Computed values

SnTh2 [I4/mcm, no. 140] by DFT-PBEsol => volume of the conventional unit cell 359.6 Å³, number of atoms in the cell 12
SnPb2Mg2S5 [R3m, no. 160] by DFT-HSE06 => volume of the conventional unit cell (hexagonal axes, 30 atoms) 676.4 Å³, volume per atom 22.55 Å³
AlZr2HfN [Cmcm, no. 63] by DFT-HSE06 => volume of the conventional unit cell (20 atoms) 342.6 Å³
Bi2PoSe2 [R-3m, no. 166] by r2SCAN+D4 => volume of the conventional unit cell (hexagonal axes, 15 atoms) 479.5 Å³
Lu2MoWN6 [R3] by DFT-PBEsol => volume of the conventional unit cell (hexagonal axes) 356.9 Å³, number of atoms in the cell 30
K2Sn2Se5 [C2/c] by DFT-PBEsol => volume of the conventional unit cell 1072 Å³, number of atoms in the cell 36
K3Cl2Br [P-3m1, no. 164] by DFT-PBEsol => volume of the conventional unit cell 192.0 Å³, number of formula units Z 1, volume per atom 32.00 Å³
Sc2CdO4 [Fd-3m, no. 227] by DFT-r2SCAN => volume of the conventional unit cell (56 atoms) 728.6 Å³
In4Ag2Ti [P4/mmm, no. 123] by HISS => volume of the conventional unit cell (7 atoms) 147.5 Å³
Sn2ZnMgP3Sb [P1, no. 1] by r2SCAN0+SOC => volume of the conventional unit cell 204.0 Å³, number of formula units Z 1
Hf3Pt2Au [P4/mmm] by OFR2 => volume of the conventional unit cell 109.0 Å³, number of formula units Z 1
HfTiMo2 [P4/mmm] by DFT-r2SCAN => volume of the conventional unit cell 67.93 Å³, number of formula units Z 1, volume per atom 16.98 Å³
Ca2SOCl2 [C2, no. 5] by rev-vdW-DF2 => volume of the conventional unit cell 269.5 Å³, number of atoms in the cell 12
InPt2Zr [Fm-3m, no. 225] by DFT-PBEsol => volume of the conventional unit cell 283.8 Å³, number of atoms in the cell 16
Al2SbAs [P-4m2] by HSEsol => volume of the conventional unit cell 102.1 Å³, number of formula units Z 1
lithium sulfide (Li2S) [Pnma, no. 62] by PET-OMat-S (machine-learned potential) => volume of the conventional unit cell (Z = 4) 173.3 Å³, volume per atom 14.44 Å³